First-principles data

1. substitutional N on the Ge site at the NiGe(010)/Ge(001) interface, 1.55×10¹⁴/cm²: r²SCAN (remark: another sort of site lies lower; the Fermi level reaches a band edge; an idealized interface; this method failed its lab check) electron barrier change due to interface doping, Φ<sub>Bn</sub>(doped) − Φ<sub>Bn</sub>(clean) 0.02 eV
2. H_i at the Pt(001)/GaAs(001) interface, 1.56×10¹⁴/cm²: HSE06 (remark: a coarse k-mesh; an idealized interface; the same calculation in r2SCAN failed its lab check on Si and Ge) electron barrier change due to interface doping, Φ<sub>Bn</sub>(doped) − Φ<sub>Bn</sub>(clean) 0.00 eV
3. substitutional As on the Ge site at the PdGe(001)/Ge(111) interface, 1.2×10¹⁴/cm²: r²SCAN (remark: the Fermi level reaches a band edge; an idealized interface; this method failed its lab check) electron barrier change due to interface doping, Φ<sub>Bn</sub>(doped) − Φ<sub>Bn</sub>(clean) 0.09 eV
4. CoSi<sub>2</sub>(111)/Si(111) interface (type B) with interstitial O, 1.95×10¹⁴/cm²: r²SCAN (remark: an idealized interface; this method failed its lab check) electron barrier change due to interface doping, Φ<sub>Bn</sub>(doped) − Φ<sub>Bn</sub>(clean) -0.04 eV